{"compound": "Co4NiSc5", "space_group": "P4/mmm", "method": "GGA-PBEsol", "unit cell volume [Å³]": 146.4, "number of atoms in the cell": 10}
{"compound": "Ag2SiTe4Zn", "space_group": "I-4", "method": "HSE", "unit cell volume [Å³]": 481.9, "number of atoms in the cell": 16}
{"compound": "PdS2Se4V2", "space_group": "C2/m", "method": "rVV10", "unit cell volume [Å³]": 359.9, "number of atoms in the cell": 18, "volume per atom [Å³]": 19.99}
{"compound": "NiMoH6", "space_group": "R-3m", "method": "r²SCAN", "unit cell volume (hexagonal axes) [Å³]": 136.7, "number of atoms in the cell": 24}
{"compound": "GeHfO4", "space_group": "Cmmm", "method": "LDA", "unit cell volume (Z = 2) [Å³]": 127.0, "volume per atom [Å³]": 10.58}
{"compound": "potassium chloride (KCl)", "method": "PET-OMAD-S (machine-learned potential)", "unit cell volume (8 atoms) [Å³]": 243.2, "volume per atom [Å³]": 30.40}
{"compound": "tungsten(VI) oxide (WO3)", "space_group": "Cmcm", "method": "LDA", "unit cell volume [Å³]": 247.3, "number of formula units Z": 4, "volume per atom [Å³]": 15.46}
{"compound": "RhCu2Al3", "space_group": "Fmm2", "method": "MACE-MPA-0 (machine-learned potential)", "unit cell volume (24 atoms) [Å³]": 337.5}
{"compound": "SeTeZr", "space_group": "P63mc", "method": "r²SCAN+D3(BJ)", "unit cell volume (6 atoms) [Å³]": 171.0, "volume per atom [Å³]": 28.50}
{"compound": "Na2O7SrTa2", "space_group": "I4/mmm", "method": "r²SCANh", "unit cell volume (Z = 2) [Å³]": 317.5}
{"compound": "CuC4ONH7Cl", "space_group": "C2/m", "method": "r²SCAN+rVV10", "unit cell volume [Å³]": 602.4, "number of atoms in the cell": 60}
{"compound": "FI2Sc", "space_group": "Immm", "method": "vdW-DF-cx", "unit cell volume [Å³]": 232.9, "number of formula units Z": 2}